At the r2SCAN+D4 level, SbAs2TeSe2 (space group P-3m1) shows a volume of the conventional unit cell of 312.8 Å³ and a number of atoms in the cell of 12. According to r²SCAN, Eu2Au2Sn5 (space group P21/m) has a conventional cell volume (Z = 2) of 457.0 Å³. According to r²SCAN, TiHfCO (space group P4/mmm) has a unit cell volume of 43.85 Å³, a number of atoms in the cell of 4 and a volume per atom of 10.96 Å³. According to r2SCAN+rVV10, C12H9N5PtS2 (space group P-1) has a conventional cell volume (Z = 2) of 664.1 Å³.